{"compound": "ScAlTeO6", "space_group": "#163", "system": "Te_Al center, in the growth limit that most favours this defect", "method": "r²SCAN with HSE06 band edges", "remark": "further charges may be stable", "formation energy for E_F in the middle of the band gap [eV]": 2.55}
{"compound": "ZnHfO3", "space_group": "R-3c", "method": "HSE06", "calculated minimum direct band gap [eV]": 5.24, "bandgap calculated with spin–orbit coupling (SOC) [eV]": 5.20, "crystallographic density D_x [g/cm3]": 8.17, "decomposition energy ΔE_d (compound minus competing phases) [meV atom⁻¹]": 80}
{"compound": "Ag3Ga", "space_group": "P-6m2", "method": "r2SCAN", "interband part of Im ε(ω) at a photon energy of 3 eV": 5.8, "interband part of Im ε(ω) at a photon energy of 5 eV": 3.7}
{"compound": "BaFe2(P2O7)2", "space_group": "#15", "system": "at a temperature of 600 K", "method": "r²SCAN+U", "phonon thermal conductivity along the a axis [W m⁻¹ K⁻¹]": 1.3, "lattice thermal conductivity along the b axis [W m⁻¹ K⁻¹]": 0.93, "c-axis lattice thermal conductivity [W m⁻¹ K⁻¹]": 1.2}
{"compound": "calcium magnesium disilicate (CaMgSi2O6)", "space_group": "#15", "system": "p-type carriers", "method": "HSE06 + spin-orbit coupling", "remark": "The holes are so heavy that they may hop rather than move in bands, which the calculation assumes", "thermoelectric power at 600 K and a carrier density of 1e+18 cm⁻³ [uV/K]": 836, "thermoelectric power at 600 K and a carrier density of 1e+19 cm⁻³ [uV/K]": 637, "thermoelectric power at 600 K and a carrier density of 1e+20 cm⁻³ [uV/K]": 439, "thermoelectric power at 600 K and a carrier density of 1e+21 cm⁻³ [uV/K]": 243}
{"compound": "La3CuSnSe7", "space_group": "P63", "system": "-3% uniaxial strain along [11-20]", "method": "PBEsol", "calculated electronic band gap [eV]": 1.09}
{"compound": "Ca2Pd5Zn4", "space_group": "Fmmm", "method": "r2SCAN", "unscreened intraband plasma energy [eV]": 4.50, "lowest bare plasma energy over all polarisations [eV]": 3.44, "lowest plasmon frequency [eV]": 7.75, "plasmonic figure of merit −ε′/ε″ at 633 nm": 0.44, "absorptance averaged over the solar spectrum in the opaque limit [%]": 37, "T_vis of a 10 nm film [%]": 31}
{"compound": "strontium orthogermanate (Sr2GeO4)", "space_group": "#70", "system": "Ge_i center, in the growth limit that most favours this defect", "method": "r²SCAN with HSE06 band edges", "remark": "further charges may be stable", "formation energy for E_F in the middle of the band gap [eV]": 2.80}